According to DFT-HSE06, Ga2AlAsSb2 (space group No. 156) has a lowest ω_opt(Γ) (< 0 if imaginary) of 47.87 cm⁻¹.

According to DFT-r2SCAN, the (110) surface plane of TlAlGe2O6 (space group No. 88) has a surface energy σ of 0.89 J/m2.

At the DFT-r2SCAN level, HfTiIr (space group No. 74) shows a partial DOS of Hf 5d states at EF per eV and Hf atom of 0.63, a partial DOS of Ti 3d states at EF per eV and Ti atom of 0.88 and a partial DOS of Ir 5d states at EF per eV and Ir atom of 0.23.

At the r²SCAN with HSE06 band edges level, Mo2C on top of InGaP2(110) (remark: this method failed a lab check: a barrier's change between two contacts on one III–V crystal; this method failed a lab check: a barrier's change between two nitrides or other such compounds on Si or Ge) shows an Ec − EF at the interface of 0.59 eV and an EF − Ev at the interface of 1.14 eV.

According to HSE03, Al2BAs3 (space group Imm2) has a computed lowest direct bandgap of 1.593 eV.

According to DFT-r2SCAN, BaCaRh2N2 (space group P-4m2) has an unscreened Drude plasma frequency ħω_p of 4.91 eV, a lowest unscreened intraband plasma energy over electric-field directions of 1.69 eV, a localised surface plasmon Q factor (−ε1/ε2) for 633 nm light of 0.36, a solar energy absorption of an opaque layer of 44 % and an average imaginary part of the interband relative permittivity (800–2500 nm) of 16.

At the HLE16 level, ScC3O6H3 (space group No. 160) (with the lattice vectors of YC3O6H3) shows an orientationally averaged electronic relative permittivity εr,∞ of 3.228, a mean long-wavelength refractive index of 1.796 and an optical birefringence (extraordinary minus ordinary) of -0.206.

According to DFT-r2SCAN, LaFe2C2 (space group No. 139) (+3% equibiaxial strain in (001)) has a lowest ω_opt(Γ) (< 0 if imaginary) of 93.79 cm⁻¹.

According to DFT-r2SCAN, Ni3Cu2Al (space group No. 164) has a computed bandgap energy of 0.00 eV.

At the rSCAN level, SrNb2Se6 (space group No. 162) shows a ΔEf of -1.08 eV per atom.

According to DFT-r2SCAN, the (110) surface of C15 HfNi2 (space group Fd-3m) (ending in HfNi over Ni and, on the other side, ending in Ni over HfNi) has an average surface formation energy of 2.39 J/m2 and a mean tensile surface stress τ (in-plane average) of 0.7 N/m.

At the DFT-r2SCAN level, Sc6As2TeS3 (space group No. 12) shows an imaginary part of the interband dielectric function at 0.5 eV of 63, an imaginary part of the interband dielectric function at 0.75 eV of 22, an imaginary part of the interband dielectric function at 1 eV of 8.5, an imaginary part of the interband dielectric function at 1.25 eV of 6.1, an imaginary part of the interband dielectric function at 1.5 eV of 5.1 and an imaginary part of the interband dielectric function at 2 eV of 6.3.

At the HSE06+SOC level, electrons in AgCd2AlSe4 (space group I-42m) shows a S (900 K, doping 1e+18 cm⁻³) of -394 uV/K, a S (900 K, doping 1e+19 cm⁻³) of -206 uV/K and a S (900 K, doping 1e+20 cm⁻³) of -71 uV/K.

At the DFT-r2SCAN level, the (105) surface plane of SrCaZn (space group No. 129) shows a surface energy σ of 0.56 J/m2.

According to DFT-r2SCAN, Sr2AgZn6Al (space group No. 12) has an unscreened Drude plasma frequency ħω_p of 3.69 eV, a lowest unscreened intraband plasma energy over electric-field directions of 2.66 eV, a lowest plasmon excitation energy of 10.44 eV, a localised surface plasmon Q factor (−ε1/ε2) for 633 nm light of 0.62, a solar energy absorption of an opaque layer of 32 % and a visible transmittance T_vis at a film thickness of 10 nm of 27 %.

According to DFT-HSE06, carbon replacing oxygen in SrAl4O7 (space group No. 15) (on the 8f position with (x, y, z) = (0.19, 0.45, 0.1)) has a (+4/+2) defect level above the top of the valence band of 1.16 eV, a (+4/+2) defect level below the bottom of the conduction band of 4.38 eV, a (−1/−2) defect level above the top of the valence band of 4.40 eV and a (−1/−2) defect level below the bottom of the conduction band of 1.14 eV.

At the DFT-HSE06 level, Zr5Ni2 (space group No. 15) shows a computed bandgap energy of 0.00 eV.

According to r²SCAN+rVV10, amorphous Ge16Sb13Se71 (remark: a learned potential made the glass; its conductivities tend to be high) has a κ_min (Cahill-Pohl, 300 K) of 0.25 W/m-K, a high-T Cahill-Watson-Pohl minimum thermal conductivity of 0.25 W/m-K, a longitudinal wave velocity of 2.17 km/s and a transverse acoustic velocity of 1.15 km/s.

According to r²SCAN+rVV10, CoGa(110) (Pm-3m) deposited on AlAs(110) (F-43m) (remark: this method failed a lab check: work of separation) has a work of interfacial separation of 1.60 J/m2.

At the DFT-r2SCAN level, Ni3ZnC (space group No. 221) shows an average QTAIM charge of Ni of 0.23 e, an average QTAIM charge of Zn of 0.35 e and an average QTAIM charge of C of -1.05 e.

According to DFT-HSE06, Ti3RuO8 (space group No. 71) has a computed bandgap energy of 1.50 eV.

At the DFT-r2SCAN level, CrPd2Pt5 (space group No. 139) shows a Cr spin moment magnitude (with SOC) of 3.05 Bohr magnetons.

According to DFT (LDA), MnHfH6 (space group No. 166) has a net spin moment of 0.12 μB per atom.

According to DFT-HSE06, Ag9Cu (space group No. 83) has a density of states N(E) averaged over approximately EF ± 0.2 eV of 0.236 states/eV per atom.